crystal	space group	method	result
AlCo2W	P4/mmm	DFT-PBEsol	unit cell volume 47.72 Å³; number of formula units Z 1; volume per atom 11.93 Å³
Ba2CrSbO6	P-6m2	r2SCAN+rVV10	unit cell volume (20 atoms) 278.8 Å³; volume per atom 13.94 Å³
Zn3Ge3P3Sb2As	Cm	hybrid DFT (HSE06)	unit cell volume 563.3 Å³; number of atoms in the cell 24; volume per atom 23.47 Å³
GaRhMg2	P63/mmc	r2SCAN+rVV10	unit cell volume 138.5 Å³; number of atoms in the cell 8